Computed values

r2SCAN predicts that SrZnO2 (Pnma) has a cell volume V of 219.8 Å³, a number of atoms in the cell of 16 and a volume per atom of 13.74 Å³.
PBEsol predicts that BeCd₂ZnTe₄ (I4̄) has a cell volume V (Z = 2) of 464.7 Å³ and a volume per atom of 29.05 Å³.
r2SCAN gives La6Co2Sb (Immm) a cell volume V of 1063 Å³ and a number of atoms in the cell of 36.
PBEsol predicts that K6Au2Si3Ge5 (Pm) has a cell volume V of 467.5 Å³ and a number of formula units Z of 1.